First-principles data

Task: estimate the DFT (r2SCAN) result for CaAu2HfO4 [P2/m, No. 10].
Answer: net magnetic moment 0.00 μB per formula unit